DFT results

r2SCAN run on monoclinic Sr3Cu4Ga2 (C2/m, monoclinic) finished: interband ε2 (3 eV) = 4.6, interband ε2 (5 eV) = 4.9
r2SCAN run on monoclinic BaCu2F7 (C2/c, monoclinic) finished: largest spin moment within a sphere = 1.01 μB, best other order less best altermagnet = -32 meV per magnetic atom
r2SCAN run on Y6BeSe5 (C2/m) finished: plasma energy in r2SCAN = 3.45 eV, resistivity at 300 K of a square wire 8 nm wide in r2SCAN = 57.7 μΩ cm, phonon-limited resistivity at 77 K by Ziman's formula = 4.89 μΩ cm, Drude lifetime of the electrons at 300 K in r2SCAN = 13.4 fs, rise of the phonon-limited resistivity with temperature at 300 K in r2SCAN = 0.371 % per K, ratio of the highest to the lowest resistivity by direction in r2SCAN = 1.10
r²SCAN+rVV10 run on HfMoS2Te2 (P-3m1) (remark: doubtful: it relaxed to a cell whose proportions differ from the given one's by over 8%) finished: volume = 23.0 Å³ per atom